Compound  Space group  Functional  Remark  Result
high-pressure clinoenstatite (MgSiO$_{3}$)  -  r2SCAN  -  total magnetic moment per formula unit 0.00 μB
monoclinic Li$_{2}$SnO$_{3}$  -  r²SCANh  -  net magnetic moment 0.00 μB per formula unit
Cu2Ni(CN)3  Cmc21  r2SCAN  -  magnetic moment 0.00 μB per formula unit
trigonal NaRhTe$_{2}$  P-3m1  r2SCAN  -  total spin moment 0.00 μB per formula unit
tetragonal InCrSeF$_{2}$  P4/mmm  r2SCAN  -  magnetic moment 3.71 μB per formula unit
monoclinic RbInP  C2/m  r²SCAN+rVV10  -  magnetic moment per formula unit 0.00 μB
monoclinic BiNbO$_{3}$Se  P2$_{1}$/m  PBE  -  magnetic moment 0.00 μB/formula unit
triclinic TiAuCl$_{6}$  P-1  rVV10  another spin order may be lower  net magnetic moment 0.73 μB per formula unit
Ca3BN3  P4/mmm  r2SCAN  -  total magnetic moment per formula unit 0.00 μ_B
rhombohedral PaOBrCl  R3m  r²SCAN+rVV10  -  total spin moment per formula unit 1.0 μB
monoclinic La$_{2}$SiO$_{4}$I$_{2}$  P2$_{1}$/c  r²SCAN+D4  -  total spin moment per formula unit 0.00 μB
rhombohedral PtPd$_{2}$Ni  R3m  LDA  doubtful; another spin order may be lower  total magnetic moment 0.91 μB/formula unit